DFT results

[r2SCAN] Al2O7W2 in C2/m, #12 (remark: doubtful): conventional cell volume = 243.3 Å³, number of atoms in the cell = 22
[LAK] ScPtGa in P-6m2: conventional cell volume = 54.17 Å³, number of atoms in the cell = 3, volume per atom = 18.06 Å³
[HSE06] Cs2ThH2S4 in P-1: conventional cell volume = 262.4 Å³, number of formula units Z = 1
[r2SCAN+rVV10] Hf3O7Pb2Rb4 in P-1, #2: conventional cell volume (64 atoms) = 1579 Å³, volume per atom = 24.67 Å³
[PBEsol] SSeU in Pnma, #62: conventional cell volume = 244.9 Å³, number of atoms in the cell = 12
[BEEF-vdW] Ge2Si3Sn5 in Imm2, #44: conventional cell volume = 581.7 Å³, number of atoms in the cell = 20
[r2SCAN] BaHf5Sn3 in Pmmn, #59: conventional cell volume (54 atoms) = 1324 Å³, volume per atom = 24.51 Å³
[MACE-MPA-0 (machine-learned potential)] KAsO2 in R-3m: conventional cell volume (hexagonal axes) = 176.3 Å³, number of formula units Z = 3
[r2SCAN+rVV10] C10H22I2N10NiS2 in P-1, #2: conventional cell volume (Z = 1) = 517.0 Å³
[r2SCAN] V5Ir2Pt4 in Pbam: conventional cell volume (22 atoms) = 315.7 Å³
[TM] O8SnZr3 in P-43m, #215: conventional cell volume (12 atoms) = 135.8 Å³, volume per atom = 11.31 Å³
[PBE+D3(BJ)] As2STe2 in R3m, #160: conventional cell volume (hexagonal axes) = 360.9 Å³, number of atoms in the cell = 15
[r2SCAN] LaO4SrV in Cmmm, #65: conventional cell volume (28 atoms) = 378.1 Å³
[MACE-MPA-0 (machine-learned potential)] Pd5Sc4Y in P4/mmm, #123: conventional cell volume = 188.8 Å³, number of atoms in the cell = 10, volume per atom = 18.88 Å³
[PBEsol] PSbScTa in P-6m2, #187: conventional cell volume = 313.0 Å³, number of atoms in the cell = 16
[PBE+D3(BJ)] O3S3Sb4 in C2, #5: conventional cell volume = 432.0 Å³, number of atoms in the cell = 20, volume per atom = 21.60 Å³